We ran LAK on BaBiTe₂F [C2/m, No. 12] (remark: doubtful: it includes the strain energy of another functional's geometry) and found that its enthalpy of formation is -1.7 eV atom⁻¹. When CsZnSb [P6̄m2, No. 187] is calculated with GGA-PBEsol, the hole effective mass m_h* harmonically averaged over directions is 0.114 m₀, the G_H is 17.89 GPa, the Young's modulus (Voigt–Reuss–Hill average) is 44.09 GPa, the elastic stiffness coefficient c11 is 72.66 GPa and the elastic stiffness coefficient c12 is 24.40 GPa.